First-principles data

Task: estimate the r2SCAN+rVV10 result for monoclinic NpYCs₂S₄ (P2/m).
Answer: atomic volume 29.5 Å³/atom

Q: What does r2SCAN+rVV10 give for R-3 La₄Ti₃O₁₂(0001) with a Cmcm LaRh(010) overlayer (remark: this method failed a lab check: work of separation)?
A: The ideal work of separation (W_sep) is 1.61 J m-2.